Simulation summary

Q: What does r2SCAN with HSE06 band edges give for the Ca self-interstitial (Ca_i) in CaV2O6 in C2/m (under the most favorable growth conditions for the defect) (remark: further charges may be stable)?
A: The formation energy with Fermi level at valence band top (charge +2) is -4.76 eV and the formation energy with Fermi level at valence band top (charge +1) is -1.57 eV.

Q: What does DFT-r2SCAN give for B1 SrO (uniaxial [111] strain of -0.8%)?
A: The lowest optical phonon at the zone centre (negative if imaginary) is 215.7 cm⁻¹, the mean electronic relative permittivity is 3.519, the long-wavelength refractive index (mean over directions) is 1.876 and the birefringence (extraordinary less ordinary index) is -0.004.
Experiment gives unstrained SrO (Fm-3m) a refractive index of 1.87 (average index). Experiment gives unstrained SrO (NaCl type, Fm-3m) an electronic permittivity of 3.31.

Task: estimate the DFT-PBEsol result for Sc2BN3 in C2/m.
Answer: lowest optical phonon at the zone centre (negative if imaginary) -298.1 cm⁻¹

Task: estimate the r2SCAN+U shifted to the HSE06 gap result for CuCo2F6 in P4_2/mnm.
Answer: refractive index at long wavelengths 1.57, electronic permittivity 2.48, refractive index at 589 nm 1.60, birefringence at long wavelengths 0.021, birefringence at 589 nm 0.030 and Abbe number 29

Task: estimate the DFT-r2SCAN result for SrMgIn3 in I-4m2.
Answer: volume 27.9 Å³ per atom

Task: estimate the r2SCAN+rVV10 result for K2PdBr4 in P4/mmm.
Answer: elastic constant (C11) 33.4 GPa, elastic constant (C12) 5.7 GPa, elastic constant (C13) 8.0 GPa, elastic constant (C33) 24.9 GPa, elastic constant (C44) 8.0 GPa and elastic constant (C66) 6.1 GPa

Q: What does DFT-r2SCAN give for Li2ZnSnO4 in Pc?
A: The nearest neighbours (Li–O) is 1.95 Å, the nearest neighbours (Zn–O) is 1.95 Å and the nearest neighbours (Sn–O) is 1.96 Å.

Task: estimate the DFT-r2SCAN result for YMgRh in P-62m.
Answer: width of hyperbolic range 0.00 eV and mean interband ε2 from 800 to 2500 nm 42

Task: estimate the DFT-r2SCAN result for Ba3ZnSi3 in Imm2.
Answer: bulk modulus 38 GPa

Task: estimate the DFT-r2SCAN result for CaZnTi2O6 in C2/c.
Answer: isochoric specific heat at 298 K 0.634 J/(g K)

Q: What does r2SCAN+U+rVV10 shifted to the HSE06 gap give for LiMnH4P4O14 in P-1?
A: The refractive index at long wavelengths is 1.62, the electronic permittivity is 2.61, the refractive index at 589 nm is 1.63, the birefringence at long wavelengths is 0.083, the birefringence at 589 nm is 0.093 and the Abbe number is 51.

Task: estimate the DFT-HSE06 result for an O monovacancy (VO) in Bi2S6O21 in P-1 (2i position, fractional coordinates 0.27, 0.72, 0.44).
Answer: transition level above valence band (+2/0) 1.85 eV and transition level below conduction band (+2/0) 4.17 eV